RbAuTe (Pmma, No. 51) by r2SCAN+rVV10 => magnetic moment 0.00 μB per formula unit
As4S (Pmma, No. 51) by r2SCAN+rVV10 => total spin moment 0.00 μB/formula unit
TeSe (P1, No. 1) by r2SCAN+rVV10 => magnetic moment per formula unit 0.00 μB
BiAl(BO3)2 (P63/m, No. 176) by r²SCAN => magnetic moment 0.00 μB/formula unit